Simulation summary

1. glassy Si21.9Al18.6O35.1N24.4: r²SCAN+rVV10 (remark: a learned potential made the glass) constant-volume specific heat (harmonic approximation, 500 K) 0.983 J g⁻¹ K⁻¹, constant-volume specific heat (harmonic approximation, 600 K) 1.05 J g⁻¹ K⁻¹